Calculated properties

Calculations on Cu₃GeO₅ (P2/m, no. 10) with r2SCAN (remark: the magnetic order is undecided) yield a max. atomic moment of 0.61 μ_B, a μ_0M_s of 0.00 T and an energy of the lowest non-ferromagnetic order relative to the ferromagnetic state of -31 meV per magnetic atom.

Calculations on Co₂Mn₃O₈ (P4₃32, no. 212) with r²SCAN+U yield a max. atomic moment of 2.52 μ_B, a μ_0M_s of 0.26 T and an energy of the lowest non-ferromagnetic order relative to the ferromagnetic state of -52 meV per magnetic atom.